Calculated properties

crystal, space group, method, constant-pressure heat capacity at room temperature calculated with PBEsol [J/(mol K)], experimental value
BaBi2, P21/m, "PBEsol, quasi-harmonic to first order, at constant pressure, with the electrons' part, if any", 75.9, -
BaSeO4, "I41/a, tetragonal", "PBEsol, quasi-harmonic to first order, at constant pressure, with the electrons' part, if any", 117.0, -
NaBa2BiO, "P4/mmm, tetragonal", "PBEsol, quasi-harmonic to first order, at constant pressure", 124.5, -
La2ThBe3Si3, "P63/mmc, hexagonal", "PBEsol, quasi-harmonic to first order, at constant pressure, with the electrons' part, if any", 196.2, -
YbTiN2, "R-3m, rhombohedral", "PBEsol, quasi-harmonic to first order, at constant pressure", 81.6, -
211 MAX phase Ti2AlC, -, "PBEsol, quasi-harmonic to first order, at constant pressure, with the electrons' part, if any", 79.2, "heat capacity 78 J/(mol K) (ceramic, 298 K)"
rock-salt NiH, -, "PBEsol, quasi-harmonic to first order, at constant pressure", 36.0, -
AlCrO3, "R-3, rhombohedral", "PBEsol, quasi-harmonic to first order, at constant pressure", 86.0, -
Mo3P5, "P-6m2, hexagonal", "PBEsol, quasi-harmonic to first order, at constant pressure, with the electrons' part, if any", 166.4, -
YAl2Si2, "P-3m1, trigonal", "PBEsol, quasi-harmonic to first order, at constant pressure, with the electrons' part, if any", 112.5, -
Ti3Tc2Si3C, P63/mcm, "PBEsol, quasi-harmonic to first order, at constant pressure, with the electrons' part, if any", 193.5, -
DyPaN2, "R-3m, rhombohedral", "PBEsol, quasi-harmonic to first order, at constant pressure", 88.0, -